At the PBEsol+DMFT level, Nb2Cr3Co (R-3m) shows an electronic specific heat coefficient Cel/T of 32.064 mJ/(mol K²). According to PBEsol+DMFT, Al1 V2 (I4/mmm, no. 139) has an electronic specific heat coefficient Cel/T of 8.049 mJ/(mol K²). According to PBEsol+DMFT, O1 V1 (R-3m, no. 166) has an electronic specific heat coefficient Cel/T of 6.272 mJ/(mol K²). According to PBEsol+DMFT, a slab cut parallel to the (110) plane of Co1 Rh1 (roughly 9 Å in thickness, corresponding to a {100} face of the cubic parent) has an electronic specific heat coefficient Cel/T of 25.34 mJ/(mol K²).